DFT results

According to r2SCAN+rVV10, amorphous Zr76Hf14Ta10 oxide (remark: a learned potential made the glass; this method failed its lab check; its conductivities tend to be low) has a thermal conductivity at 600 K from Allen-Feldman theory of 1.14 W/(m·K).